First-principles data

C14H14Cu2I2N4 (P-1, #2) was studied in r2SCAN+rVV10, where its nearest neighbours (C–H) equals 1.08 Å, its nearest neighbours (C–N) equals 1.29 Å, its nearest neighbours (C–C) equals 1.38 Å, its nearest neighbours (Cu–N) equals 1.94 Å and its nearest neighbours (Cu–I) equals 2.72 Å.

Within r2SCAN+rVV10, C8H9BF5NS (P-1, #2) is found to have a formation energy of -0.49 eV/atom.

the HfS2/WSi2N4 vdW heterojunction was studied in r2SCAN+rVV10, where its binding energy equals 16.91 meV/Å², its spacing equals 3.287 Å and its interface dipole equals 0.102 eV.

Within hybrid DFT (HSE06), platinum ruthenium nickel silicide (PtRuNi2Si2) (P4mm, #99) is found to have an elastic constant C33 of 388.1 GPa, an elastic constant C44 of 99.50 GPa and a Poisson's ratio (Hill average) of 0.371.

A sheet of tantalum tungsten oxide (Ta2W2O11) (R-3m, #166) (2-layer slab) was studied in rVV10, where its cleavage energy equals 0.59 J/m2.

AgAuNiSn intermetallic (P3m1, #156) was studied in AM05, where its density of states within about 0.2 eV of the Fermi level equals 0.398 states/eV per atom and its mean Fermi velocity equals 5.874 10⁵ m/s.

The point defect Cl(O) in lithium niobium oxide (Li3NbO4) (I-43m, #217) (24g site at (0.12, 0.12, 0.64)) was studied in hybrid DFT (HSE06), where its zero phonon line (hole capture at charge 0) equals 4.38 eV, its relaxation energy (hole capture at charge 0) equals 1.17 eV, its mean phonon energy (hole capture at charge 0) equals 75 meV, its lower bound on the Huang Rhys factor (hole capture at charge 0) equals 15.6, its classical barrier to nonradiative capture (hole capture at charge 0) equals 2.19 eV and its emission peak if radiative (hole capture at charge 0) equals 3.21 eV.

cesium rubidium indium chloride (CsRbInCl3) (C2/m, #12) was studied in r2SCAN+rVV10 shifted to the HSE06 gap, where its theoretical onset above band gap equals 0.61 eV, its onset of direct absorption at 10 per μm equals 3.00 eV, its direct absorption at 589 nm equals 0.00 per μm and its efficiency of an ideal solar cell 0.5 μm thick by direct absorption equals 7.0 %.

C5H18N2O21Se6V3 (P1) was studied in r2SCAN+U+rVV10, where its elastic constant (C45) equals 2.6 GPa, its elastic constant (C46) equals 0.0 GPa and its elastic constant (C56) equals 5.5 GPa.

Co2NiPd6 (C2/m) was studied in DFT (r2SCAN), where its mean Bader basin volume (Co) equals 10.8 Å³, its mean Bader basin volume (Ni) equals 10.9 Å³ and its mean Bader basin volume (Pd) equals 15.3 Å³.

magnesium nickel arsenide (Mg2Ni3As) (R-3m, #166) was studied in DFT (r2SCAN), where its formation energy equals -0.37 eV/atom.

Within DFT (r2SCAN), BaLaAg2 intermetallic (P2_1/m, #11) is found to have a unscreened plasma energy of free electrons of 2.55 eV, a least unscreened plasma energy over polarisations of 2.36 eV, a lowest plasmon of 9.56 eV, a plasmonic quality −ε1/ε2 at 633 nm of 0.44, a sunlight absorbed by an opaque piece of 42 % and a daylight through a 10 nm film of 39 %.

Within DFT (r2SCAN), barium gold germanide (BaAu11Ge) (C2/m, #12) is found to have a field gradient Vzz (Ba) of -2.09 ×10²¹ V/m², a field gradient's asymmetry (Ba) of 0.02, a quadrupole coupling size (Ba) of 11.9 MHz, a highest NQR line (Ba) of 5.97 MHz, a field gradient Vzz (Ge) of -9.97 ×10²¹ V/m² and a field gradient's asymmetry (Ge) of 0.28.

La2Si2O7 (P2_1/c, #14) was studied in DFT (r2SCAN), where its field gradient Vzz (La) equals 19.9 ×10²¹ V/m², its field gradient's asymmetry (La) equals 0.39, its quadrupole coupling size (La) equals 99.1 MHz, its highest NQR line (La) equals 20.9 MHz, its field gradient Vzz (Si) equals 2.22 ×10²¹ V/m² and its field gradient's asymmetry (Si) equals 0.49.

The point defect Cl(O) in Mg2OSe (Pmmn, #59) (growth conditions giving the lowest defect formation energy) was studied in r2SCAN with HSE06 band edges, where its formation energy with Fermi level in mid gap equals 1.12 eV.

amorphous 49.3Al2O3–29.9SiO2–20.9ZrO2 (mol%) was studied in r2SCAN with HSE06's shift (remark: a learned potential made the glass), where its theoretical Tauc gap equals 5.720 eV and its refractive index at 633 nm equals 1.726.